Calculated properties

DFT (r2SCAN) run on orthorhombic Mg-Au-Zn compound Mg5Au2Zn [Pbam, no. 55] finished: absorption cross section per unit volume of a small sphere in water from 400 to 700 nm = 11 μm²/μm³, absorption cross section per unit volume of a small sphere in water from 700 to 1350 nm = 1.8 μm²/μm³
HSEsol run on cubic LaB6 (lanthanum boride) [Pm-3m, no. 221] finished: ΔHf = -0.60 eV/atom; vs expt.: formation enthalpy = -400.4 kJ/mol (298 K, solution calorimetry in Pt)
DFT (r2SCAN) run on Y4AlSi3 [I4/mcm] finished: mean energy for a set of vacant lattice sites = 1.68 eV
r2SCAN with spin–orbit coupling run on orthorhombic YPdAs (yttrium palladium arsenide) [Pnma, no. 62], mobile holes (h⁺) (remark: The undoped crystal's own electrons and holes change the coefficient by 10 μV/K or more up to 10¹⁹ per cm³ at 300 K, up to 10²⁰ at 600 K and up to 10²⁰ at 900 K, and the second set's often at heavier doping and lower temperature too. Those values, of which some even have their sign reversed, hang on the gap, and on giving electrons and holes the same relaxation time. r2SCAN can close a real gap. HSE06 gives these bands a gap of 0.02 eV) finished: Seebeck coefficient at 300 K and a carrier concentration of 1e+18 cm⁻³ = 16 μV/K, Seebeck coefficient at 300 K and a carrier concentration of 1e+19 cm⁻³ = 76 μV/K, Seebeck coefficient at 300 K and a carrier concentration of 1e+20 cm⁻³ = 55 μV/K
DFT (r2SCAN) run on BaFe4P12 [Im-3] finished: mean Ba Bader volume = 19.4 Å³, mean Fe Bader volume = 10.3 Å³, mean P Bader volume = 15.4 Å³
DFT (r2SCAN) run on tetragonal Th2Ru6C5 (thorium ruthenium carbide) [P4/mbm, no. 127] finished: average interband dielectric loss factor ε″ over the 800–2500 nm band = 34
r2SCAN+rVV10 run on Mg (0001) [P63/mmc] on a CaPtO3 (010) [Cmcm] substrate, fit 2 (remark: this method failed a lab check: work of separation) finished: interfacial work of separation = 5.21 J/m^2
hybrid DFT (HSE06) run on monoclinic CsICl4 [C2/c, no. 15] finished: computed Eg (direct) = 3.49 eV, computed Eg^SOC = 3.40 eV, computed direct band gap with SOC = 3.41 eV
DFT-PBEsol run on trigonal Rb2PdNiH6 (rubidium palladium nickel hydride) [P-3m1, no. 164] finished: elastic stiffness coefficient c44 = 5.49 GPa, ν_VRH = 0.286, speed of sound (longitudinal, polycrystalline) = 3.470 km s⁻¹, transverse acoustic velocity vT in polycrystalline form = 1.901 km s⁻¹, ΘD (elastic) = 257.2 K
DFT (r2SCAN) run on monoclinic Ca-Mg-In compound Ca3Mg2In4 [C2/m, no. 12] finished: mean Ca Bader volume = 16.0 Å³, mean Mg Bader volume = 11.1 Å³, mean In Bader volume = 42.9 Å³
r2SCAN+rVV10 run on tetragonal Fe-Co compound Fe3Co [P4/mmm, no. 123] finished: ΔHf = -0.13 eV/atom
r2SCAN, against HSE06's band edges run on beta-In2S3, point defect Mg_In finished: acceptor level position above Ev = 0.93 eV, deepest defect transition level, from the nearer of the VBM and CBM = 0.93 eV
PET-OMat-S (machine-learned potential) run on trigonal Al6PAs2Sb3 [P3m1, no. 156] finished: Voigt–Reuss–Hill shear modulus = 31.77 GPa, isotropic Young's modulus in the Voigt–Reuss–Hill (VRH) scheme = 80.56 GPa, elastic stiffness coefficient c11 = 102.5 GPa, elastic stiffness coefficient c12 = 39.17 GPa, elastic stiffness coefficient c13 = 29.39 GPa, elastic stiffness coefficient c33 = 119.3 GPa
hybrid DFT (HSE06) run on rhombohedral Ba2MgSbO6 [R-3m, no. 166] finished: computed VBM–CBM gap = 0.00 eV
LAK run on hexagonal Sc-Pd-Sn compound ScPdSn [P63mc, no. 186] (remark: doubtful) finished: DOS near EF (about ±0.2 eV) = 0.717 states/eV per atom
r2SCAN with spin–orbit coupling run on Mn2Co4GaAl [P4/mmm] finished: magnetocrystalline anisotropy K = 0.028 MJ/m³, E_MAE = 0.0027 meV per magnetic atom, spin magnetization μ₀M = 1.10 T